DFT results

When Hf₅ZnB₈ [R3̄m] is calculated with DFT (r2SCAN), the shear modulus is 166 GPa and the Young's modulus is 392 GPa.
When Zr<sub>5</sub>Pt [Cmmm, orthorhombic] is calculated with DFT (r2SCAN), the shear modulus is 34.0 GPa, the Young's modulus is 92.7 GPa, the Poisson ratio is 0.36, the density is 8.46 g/cm³, the hydrostatic bulk modulus is 112 GPa and the universal anisotropy index is 1.1.
When Dy<sub>2</sub>ReB<sub>6</sub> [Pbam, orthorhombic] is calculated with DFT (r2SCAN), the shear modulus is 195 GPa, the Young's modulus is 449 GPa, the Poisson ratio is 0.15, the density is 9.85 g/cm³, the hydrostatic bulk modulus is 216 GPa and the universal anisotropy index is 0.05.
We ran DFT (r2SCAN) on Ta<sub>6</sub>Nb<sub>5</sub>Ir [Immm, orthorhombic] and found that its shear modulus is 59.9 GPa, its Young's modulus is 164 GPa, its Poisson ratio is 0.37, its density is 13.7 g/cm³, its hydrostatic bulk modulus is 206 GPa and its universal anisotropy index is 0.15.